Simulation summary

Within r2SCAN, Ca2S2SeSn (space group C2) is found to have a unit cell volume of 595.4 Å³, a number of atoms in the cell of 24 and a volume per atom of 24.81 Å³.

Within r2SCAN, Pt2Si2Zn (space group C2/m) is found to have a unit cell volume of 160.5 Å³ and a number of atoms in the cell of 10.

NiPdSi2Zr (space group I-4m2) was studied in r2SCAN+rVV10, where its unit cell volume (Z = 2) equals 145.9 Å³.

Within MACE-MPA-0 (machine-learned potential), CoNi3Pd2 (space group P3m1) is found to have a unit cell volume of 75.96 Å³ and a number of atoms in the cell of 6.

Within r2SCAN+rVV10, Tl2CuMnFeS4 (space group P4222) is found to have a unit cell volume of 383.2 Å³, a number of formula units Z of 2 and a volume per atom of 21.29 Å³.

Within r2SCAN, O2RbSm (space group R-3m) is found to have a unit cell volume (hexagonal axes, 12 atoms) of 218.6 Å³.

PtZnZr (space group P-62m) was studied in r2SCAN, where its unit cell volume equals 156.2 Å³ and its number of atoms in the cell equals 9.

alpha-caesium chloride (space group Pm-3m) was studied in PBE, where its unit cell volume (Z = 1) equals 73.98 Å³.

Within TM, ZrPdNiAl (space group P-6m2) is found to have a unit cell volume of 125.2 Å³ and a number of formula units Z of 2.

AsNbTa (space group Pnma) was studied in PBE, where its unit cell volume equals 205.8 Å³, its number of atoms in the cell equals 12 and its volume per atom equals 17.15 Å³.

Within LDA, Pt4GeSi (space group P4/mmm) is found to have a unit cell volume of 94.09 Å³ and a number of formula units Z of 1.

C4H6Cl10Si4 (space group P-1) was studied in r2SCAN+D3(BJ), where its unit cell volume equals 446.8 Å³ and its number of atoms in the cell equals 24.

Within PET-OMAD-S (machine-learned potential), AgAlLi2 (space group F-43m) is found to have a unit cell volume (16 atoms) of 242.0 Å³.

GeSi3 (space group P3m1) was studied in CHGNet 0.3.0 (machine-learned potential), where its unit cell volume equals 84.81 Å³ and its number of atoms in the cell equals 4.

Within HSEsol, CaAl2Se4 (space group R-3m) is found to have a unit cell volume (hexagonal axes) of 539.1 Å³ and a number of atoms in the cell of 21.

AsMgPPd5Y (space group P4mm) was studied in PBEsol, where its unit cell volume (Z = 1) equals 144.2 Å³ and its volume per atom equals 16.02 Å³.

Li4NiN2 (space group Immm) was studied in r2SCAN (remark: not the ground state), where its unit cell volume equals 172.2 Å³, its number of atoms in the cell equals 14 and its volume per atom equals 12.30 Å³.

moissanite-6H (carborundum) was studied in Tersoff (force field), where its unit cell volume equals 117.6 Å³ and its number of atoms in the cell equals 12.

TiGe2 (space group P6222) was studied in PBEsol, where its unit cell volume (Z = 3) equals 139.3 Å³.

Within LDA, sodium fluoborate (space group Pmn2_1) is found to have a unit cell volume of 131.2 Å³ and a number of formula units Z of 2.

Within r2SCAN+U, LiNbO3-type LiO3U is found to have a unit cell volume (hexagonal axes) of 384.3 Å³, a number of atoms in the cell of 30 and a volume per atom of 12.81 Å³.

Within r2SCAN+rVV10, AuBaMg2Zn (space group I4mm) is found to have a unit cell volume of 250.9 Å³, a number of atoms in the cell of 10 and a volume per atom of 25.09 Å³.

Within r2SCAN+D3, O12Rb2Se4Zn3 (space group P2_1/c) is found to have a unit cell volume (84 atoms) of 1431 Å³ and a volume per atom of 17.04 Å³.

Within LDA, Nb3S8Sn (space group R3m) is found to have a unit cell volume (hexagonal axes, 36 atoms) of 686.5 Å³ and a volume per atom of 19.07 Å³.

Se4SnZn2 (space group I-4) was studied in r2SCAN+D3(BJ), where its unit cell volume (14 atoms) equals 350.6 Å³ and its volume per atom equals 25.04 Å³.

Within rev-vdW-DF2, AcRhSr (space group R-3m) is found to have a unit cell volume (hexagonal axes) of 643.3 Å³ and a number of formula units Z of 6.

Within r2SCAN, GeO8TiZr2 (space group Cmm2) is found to have a unit cell volume of 271.7 Å³ and a number of atoms in the cell of 24.

Within r2SCAN, Fe3Ir3Pd (space group Cmcm) is found to have a unit cell volume of 381.4 Å³ and a number of atoms in the cell of 28.

Within r2SCANh, Co2MnSn (space group Fm-3m) is found to have a unit cell volume (16 atoms) of 225.6 Å³.

Within vdW-DF-cx, 1T-niobium(IV) sulfide is found to have a unit cell volume (Z = 1) of 55.65 Å³ and a volume per atom of 18.55 Å³.

Bi2Se6Sn3 (space group P-31m) was studied in PBEsol, where its unit cell volume (11 atoms) equals 314.2 Å³.

Within PET-OMat-S (machine-learned potential), alpha-PbO2-type tin(IV) oxide is found to have a unit cell volume (Z = 4) of 148.5 Å³.